Computed values

compound	space group	method	cell volume V (Z = 2) [Å³]
PtPd	P63/mmc	BLYP	65.79